Within r²SCAN, orthorhombic Fe1 Ge2 Nd1 [Cmcm, No. 63] (spin polarisation off) is found to have an E_f of -0.39 eV/atom.